First-principles data

[r2SCAN meta-GGA] Sr3Pd4In4 (I-43m): strontium 4d density of states at the Fermi energy per eV per strontium atom = 0.22, palladium 4d density of states at the Fermi energy per eV per palladium atom = 0.13, indium 5s density of states at the Fermi energy per eV per indium atom = 0.046, indium 5p density of states at the Fermi energy per eV per indium atom = 0.31
[r2SCAN meta-GGA] ZrPt2Cu2 (#12): stiffness coefficient c11 = 238 GPa, stiffness coefficient c12 = 173 GPa, stiffness coefficient c13 = 142 GPa, stiffness coefficient c22 = 253 GPa, stiffness coefficient c23 = 158 GPa, stiffness coefficient c33 = 298 GPa